Calculated properties

Crystal; Space group; System; Functional; Remark; Result
Sr4BiS2; Cmcm; -; r2SCAN+rVV10; -; "average Bader charge of Sr 1.38 e; average Bader charge of Bi -2.02 e; average Bader charge of S -1.58 e"
C22H12F8N6NiO2; P-1, no. 2; -; r2SCAN+rVV10; -; first-neighbor distance r(Ni–N) 1.83 Å
tetragonal BaTiO3; P4mm; Cu on Ba's site; HSE06 hybrid DFT; By its imaginary polar vibration the perfect crystal would distort at 0 K, and these numbers are for the undistorted form; "no-phonon line energy for electron trapping by the defect in charge state +1 2.36 eV; E_rel (e⁻ capture at q = +1) 1.18 eV; mean energy of the phonons coupled to electron capture by a center of charge +1 74 meV; Huang–Rhys factor (lower bound) for electron capture in the +1 charge state 15.9; classical barrier for nonradiative electron capture in the +1 charge state 0.30 eV; free-to-bound emission peak (radiative electron capture, initial q = +1) 1.19 eV"
ZrNi5As; P4/mmm; Ga substituting for As, 1 in 4; vdW-DF-cx; -; density of states N(E) averaged over approximately E_F ± 0.4 eV 0.396 states/eV per atom